Crystal; Method; W_sep [J/m2]; Smallest cross-interface atomic separation [Å]
rhombohedral GeTe (11-20)/Bi2Se3 (0001); r²SCAN+rVV10; 0.284; 3.14